Calculated properties

Q: What does r²SCAN+rVV10 give for the (Sb_Zn + Zn_Sb) defect complex in BaZn2Sb2 [Pnma] (charge: 0)?
A: The energy to exchange two nearby atoms is 2.30 eV.

Q: What does r2SCAN meta-GGA give for Ga and Hf on each other's sites in HfGa2 [I41/amd] (charge: 0)?
A: The energy to exchange two nearby atoms is 2.45 eV.

Task: estimate the r²SCAN+U result for the (Ca_Na + Na_Ca) defect complex in Na2CaUF8 [I-4m2] (charge: 0).
Answer: energy to exchange two nearby atoms 0.07 eV

Task: estimate the r2SCAN meta-GGA result for the (Fe_Pt + Pt_Fe) defect complex in Fe3PtN [Pm-3m] (charge: 0).
Answer: energy to exchange two nearby atoms 1.87 eV

Q: What does r²SCAN+U give for Mg and V on each other's sites in Mg3VO4 [Cmmm] (charge: 0)?
A: The energy to exchange two nearby atoms is 0.02 eV.

Q: What does r2SCAN meta-GGA give for the (Cu_Ga + Ga_Cu) defect complex in chalcopyrite CuGaSe2 (charge: 0)?
A: The energy to exchange two nearby atoms is 1.01 eV.

Q: What does r²SCAN+U give for the (Ga_Ni + Ni_Ga) defect complex in Ni2GaO4 [Fd-3m] (charge: 0)?
A: The energy to exchange two nearby atoms is 0.26 eV.

Task: estimate the r2SCAN meta-GGA result for the (Ni_Si + Si_Ni) defect complex in HfNiSi [Pnma] (charge: 0).
Answer: energy to exchange two nearby atoms 2.45 eV